Formula, Symmetry, System, Method, Remark, Result
AuPbBi, P3m1, -, PET-OMat-S (machine-learned potential), without LO-TO splitting, highest zone-center phonon frequency 115 cm-1
Sc4C3, I-43d, -, r²SCAN, -, mean linear thermal expansion (1000 K) 10.4 ppm/K; mean linear thermal expansion (1300 K) 10.5 ppm/K
β1-NiZn, P4/mmm, -, r²SCAN, -, states at the Fermi level per eV per atom of its element (Ni 3d) 0.30; states at the Fermi level per eV per atom of its element (Zn 3d) 0.010
tetragonal Ni₂NpGe₂, I4/mmm, -, r²SCAN, -, "electrons per atom (filled shells, Ge 4s) 1.3; band centre from the Fermi level (filled shells, Ge 4s) -9.27 eV; electrons per atom (filled shells, Ge 4p) 2.9; band centre from the Fermi level (filled shells, Ge 4p) -3.45 eV"
monoclinic In₂HgPbI₄, C2/m, -, r²SCAN+rVV10, -, volume 37.2 Å³/atom
orthorhombic HgSrBaP₂, Cmc2₁, -, r²SCAN, -, volume 28.6 Å³/atom
SiC2, P43212, (201) surface, r²SCAN, may be polar, surface energy 1.34 J/m2
triclinic Al₅Ag₆, P1̄, -, r²SCAN, -, reflectance (450 nm) 69 %; reflectance (550 nm) 75 %; reflectance (633 nm) 76 %; reflectance (650 nm) 76 %